r²SCAN+rVV10 shifted to the HSE06 gap predicts that C4H5O3F3 (C2) has a refractive index n for 589 nm light polarised nearly normal to the b–c plane of 1.43, a n (E ∥ b, λ = 589 nm) of 1.51 and a 589 nm refractive index for polarization 9° off the c-axis of 1.56.
r²SCAN+U shifted to the HSE06 gap gives Ge1 O6 V2 (P-1, #2) a refractive index n at 16° from [010] (λ = 589 nm) of 2.14, a 589 nm refractive index for polarization 30° off the c-axis of 2.30 and a n(589 nm) at 27° from the a axis of 2.80.
r²SCAN shifted to the HSE06 gap predicts that Cu2Zn(PO4)(OH)3·2H2O (P21/c) has a n(589 nm) at 45° from the a axis of 1.62, a n (E ∥ b, λ = 589 nm) of 1.64 and a 589 nm refractive index for polarization 33° off the c-axis of 1.68.
r²SCAN+rVV10 shifted to the HSE06 gap predicts that Li2 O3 Po1 (Cmme, #67) has a refractive index at 589 nm for light polarized along a of 2.12, a n (E ∥ b, λ = 589 nm) of 1.89 and a n<sub>c</sub>(589 nm) of 1.82.
r²SCAN shifted to the HSE06 gap gives Au1 F5 Mg1 (P-1, #2) a n(589 nm) at 46° from the a axis of 1.45, a 589 nm index of refraction with vibration direction nearly normal to (001) of 1.69 and a refractive index n at 27° from [010] (λ = 589 nm) of 1.71.
r²SCAN shifted to the HSE06 gap predicts that Ca1 Li2 O6 Os1 (P2<sub>1</sub>/c, #14) has a n(589 nm) at 61° from the a axis of 3.12, a n (E ∥ b, λ = 589 nm) of 3.27 and a 589 nm refractive index for polarization 27° off the c-axis of 3.43.
r²SCAN shifted to the HSE06 gap with spin–orbit coupling predicts that H2 Te1 Tl2 (R-3m, #166) has a refractive index at 589 nm (E ⊥ c) of 3.87 and a n<sub>c</sub>(589 nm) of 3.52.
r²SCAN+rVV10 shifted to the HSE06 gap predicts that Mn1 P1 S3 (C2/m, #12) has a refractive index at 589 nm normal to the ab plane of 2.31, a n (E ∥ b, λ = 589 nm) of 2.68 and a refractive index at 589 nm for light polarized along a of 2.68.
r²SCAN+rVV10 shifted to the HSE06 gap gives Ag1 Br4 Na1 Sr1 (Imma, #74) a refractive index at 589 nm for light polarized along a of 1.79, a n (E ∥ b, λ = 589 nm) of 1.83 and a n<sub>c</sub>(589 nm) of 1.80.
r²SCAN shifted to the HSE06 gap gives O3 Rb3 S1 V1 (P2<sub>1</sub>/m, #11) a n (E ∥ b, λ = 589 nm) of 1.82, a 589 nm refractive index for polarization 49° off the c-axis of 1.83 and a n(589 nm) at 37° from the a axis of 1.92.
r²SCAN shifted to the HSE06 gap gives Rb2ZnO2 (Ibam) a refractive index at 589 nm for light polarized along a of 1.80, a n (E ∥ b, λ = 589 nm) of 1.78 and a n<sub>c</sub>(589 nm) of 1.84.
r²SCAN+rVV10 shifted to the HSE06 gap gives Pr1 Rb1 Se2 (R-3m, #166) a refractive index at 589 nm (E ⊥ c) of 2.48 and a n<sub>c</sub>(589 nm) of 2.31.
r²SCAN+rVV10 shifted to the HSE06 gap gives C<sub>11</sub>H<sub>13</sub>FN<sub>2</sub>O<sub>5</sub> (P-1, #2) a refractive index n at 35° from [010] (λ = 589 nm) of 1.54, a n(589 nm) at 42° from the a axis of 1.69 and a 589 nm refractive index for polarization 43° off the c-axis of 1.84.
r²SCAN+U shifted to the HSE06 gap predicts that Mn1 O6 Sr2 Ta1 (C2/m, #12) has a refractive index n for 589 nm light polarised nearly normal to the b–c plane of 2.03, a refractive index n at 3° from [010] (λ = 589 nm) of 2.17 and a 589 nm refractive index for polarization 8° off the c-axis of 2.19.
r²SCAN shifted to the HSE06 gap gives La2ZnIrO6 (P21/c) a n (E ∥ b, λ = 589 nm) of 1.50, a 589 nm refractive index for polarization 8° off the c-axis of 1.72 and a refractive index n for 589 nm light polarised nearly normal to the b–c plane of 1.77.
r²SCAN+rVV10 shifted to the HSE06 gap gives As1 Cl5 Tl2 (I4mm, #107) a refractive index at 589 nm (E ⊥ c) of 2.24 and a n<sub>c</sub>(589 nm) of 2.06.
r²SCAN+rVV10 shifted to the HSE06 gap predicts that C<sub>8</sub>H<sub>24</sub>AlGe<sub>2</sub>P (P-1, #2) has a refractive index n at 32° from [010] (λ = 589 nm) of 1.71, a n(589 nm) at 23° from the a axis of 1.74 and a 589 nm refractive index for polarization 45° off the c-axis of 1.75.
r²SCAN+rVV10 shifted to the HSE06 gap gives Cs1 K3 Sb2 Zn1 (P6<sub>3</sub>/mmc, #194) a refractive index at 589 nm (E ⊥ c) of 2.62 and a n<sub>c</sub>(589 nm) of 3.80.
r²SCAN+rVV10 shifted to the HSE06 gap predicts that Fr1 H1 Se1 (I4/m, #87) has a refractive index at 589 nm (E ⊥ c) of 2.07 and a n<sub>c</sub>(589 nm) of 1.98.
r²SCAN shifted to the HSE06 gap predicts that Al1 P1 S3 Se1 (P1, #1) has a 589 nm refractive index for polarization 25° off the c-axis of 2.32, a refractive index n at 45° from [010] (λ = 589 nm) of 2.39 and a n(589 nm) at 44° from the a axis of 2.42.
r²SCAN shifted to the HSE06 gap gives Sr2GaO3Cl (P4/nmm) a refractive index at 589 nm (E ⊥ c) of 1.88 and a n<sub>c</sub>(589 nm) of 1.87.
r²SCAN shifted to the HSE06 gap predicts that Sr<sub>2</sub>MgGe<sub>2</sub>O<sub>7</sub> melilite has a refractive index at 589 nm (E ⊥ c) of 1.69 and a n<sub>c</sub>(589 nm) of 1.74.
r²SCAN+rVV10 shifted to the HSE06 gap gives Br7 Na3 Tc1 (Cm, #8) a 589 nm refractive index for polarization 16° off the c-axis of 2.18, a n (E ∥ b, λ = 589 nm) of 2.26 and a n(589 nm) at 31° from the a axis of 2.41.
r²SCAN+rVV10 shifted to the HSE06 gap predicts that C<sub>16</sub>H<sub>17</sub>N<sub>3</sub>O<sub>3</sub> (P-1, #2) has a refractive index n at 32° from [010] (λ = 589 nm) of 1.67, a n(589 nm) at 23° from the a axis of 1.76 and a 589 nm refractive index for polarization 40° off the c-axis of 1.85.